Within HSE06, as a correction to r2SCAN+rVV10, a ZnC4N2H14Cl4(010) slab in P21/c, no. 14 (remark: the crystal distorts in a learned potential) is found to have a HSE06 depth of the valence band maximum below the vacuum level of 7.67 eV and an E_vac − E_C (HSE06) of 2.27 eV.

a rock-salt PbPo(100) slab was studied in HSE06, as a correction to r2SCAN+rVV10, where its HSE06 depth of the valence band maximum below the vacuum level equals 4.58 eV and its E_vac − E_CBM (HSE06, most stable face) equals 4.07 eV.